Simulation summary

Ga3RhY2 (space group Cm, monoclinic); r2SCAN; cell volume (Z = 2) 236.0 Å³
Y2PtAg (space group Amm2); HSE06; cell volume 187.1 Å³; number of formula units Z 2
C2CrGaMnNb (space group P-6m2, hexagonal); r2SCAN; cell volume 140.5 Å³; number of formula units Z 2
Mg2Pb3S5 (space group R-3m); HSE06; cell volume (hexagonal axes) 685.5 Å³; number of formula units Z 3
Fe3GeO5 (space group Pmn21, orthorhombic); PBE+U; cell volume 220.5 Å³; number of formula units Z 2
Sc4PbGe3 (space group Cm); PBEsol; cell volume (Z = 2) 321.5 Å³; volume per atom 20.10 Å³
BrH3N (space group R3m, rhombohedral); r²SCAN+D4; cell volume (hexagonal axes) 376.8 Å³; number of formula units Z 6
Ac2CrInS6 (space group P21/c, monoclinic); r2SCAN; cell volume 462.6 Å³; number of atoms in the cell 20; volume per atom 23.13 Å³
C5Nb6 (space group P3112, trigonal); r2SCAN; cell volume 403.9 Å³; number of formula units Z 3
CaS2O7 (space group P21); PBE; cell volume (20 atoms) 353.4 Å³
GaHfInY (space group F-43m, cubic); MACE-MPA-0 (machine-learned potential); cell volume (Z = 4) 365.1 Å³; volume per atom 22.82 Å³
Pd7Ti (space group I4/mmm, tetragonal); r2SCAN; cell volume (Z = 2) 237.8 Å³
Br6FeNaRb2 (space group Fm-3m, cubic); PBEsol (remark: not the ground state); cell volume 1233 Å³; number of formula units Z 4
Ti3Nb2C4 (space group C2/m); r2SCAN; cell volume 209.7 Å³; number of atoms in the cell 18
C40 Si2Ta; LDA; cell volume 126.7 Å³; number of atoms in the cell 9
PdAuAl2 (space group C2/m); r2SCAN; cell volume 255.6 Å³; number of formula units Z 4; volume per atom 15.98 Å³
C4Cu2KRb (space group P4/mmm, tetragonal); SevenNet-0 (machine-learned potential); cell volume 391.5 Å³; number of atoms in the cell 16
β-Ni2O7P2; HSE06 (remark: not the ground state); cell volume 232.0 Å³; number of formula units Z 2; volume per atom 10.55 Å³
MoNb2Ni (space group P4/mmm, tetragonal); SCAN+rVV10; cell volume (4 atoms) 61.36 Å³
Mg4S3Se3Zn2 (space group P3m1, trigonal); r2SCAN; cell volume 279.9 Å³; number of formula units Z 1
Zr4PtCu (space group P4/mmm); MACE-MPA-0 (machine-learned potential); cell volume 118.7 Å³; number of formula units Z 1
EuGe2-type BaSi2; PET-OMAD-S (machine-learned potential); cell volume (Z = 1) 73.73 Å³; volume per atom 24.58 Å³
HfSbTi2 (space group P21/m, monoclinic); PBEsol; cell volume (Z = 2) 152.0 Å³; volume per atom 19.00 Å³
Ga2LaO6Y (space group R3, rhombohedral); r2SCAN; cell volume (hexagonal axes) 345.0 Å³; number of atoms in the cell 30